Computed values

[r²SCAN+rVV10] Y3SeBr7 (P3m1): cell volume V (Z = 1) = 362.8 Å³, volume per atom = 32.98 Å³
[vdW-DF2] BiTlCs2Cl6 (Fm-3m): unit cell volume (40 atoms) = 1520 Å³
[GGA-PBE] InGaZnO4 (R3m): unit cell volume (hexagonal axes, Z = 3) = 254.7 Å³
[HISS] YSF (Pnma): volume of the conventional unit cell = 245.7 Å³, number of formula units Z = 4, volume per atom = 20.48 Å³
[r2SCAN meta-GGA] Os3HfB (Pm-3m): conventional cell volume = 69.75 Å³, number of formula units Z = 1
[GGA-PBEsol] Li6CSe (P-6m2): unit cell volume (Z = 1) = 103.9 Å³, volume per atom = 12.99 Å³
[GGA-PBEsol] Co3Cd2O5 (I-4m2): cell volume V = 255.3 Å³, number of formula units Z = 2, volume per atom = 12.76 Å³
[PET-MAD-S 1.6 (machine-learned potential)] TiZr2HfN4 (Cccm): unit-cell volume = 364.9 Å³, number of formula units Z = 4
[r2SCAN meta-GGA] NiTa8C4S8 (P-3m1): volume of the conventional unit cell (Z = 1) = 327.4 Å³
[r²SCAN+rVV10] Be2HCl3 (P-31m): unit cell volume = 220.3 Å³, number of atoms in the cell = 12
[r2SCAN meta-GGA] YHfSbO6 (P-31c): unit-cell volume (Z = 2) = 238.0 Å³
[r²SCAN+rVV10] SnCdAg2Se3S (Cm): unit cell volume (16 atoms) = 426.6 Å³
[revPBE+D3] V6O13 (C2/m): volume of the conventional unit cell = 435.9 Å³, number of formula units Z = 2
[SevenNet-0+D3(BJ) (machine-learned potential)] ZnSn2MgO4 (P4mm): unit cell volume = 111.8 Å³, number of atoms in the cell = 8, volume per atom = 13.98 Å³
[GGA-PBEsol] La2ErAg (I4/mmm): cell volume V = 465.9 Å³, number of formula units Z = 4, volume per atom = 29.12 Å³
[DFT-LDA] AlPbO3 (P-31m): cell volume V (Z = 2) = 140.9 Å³, volume per atom = 14.09 Å³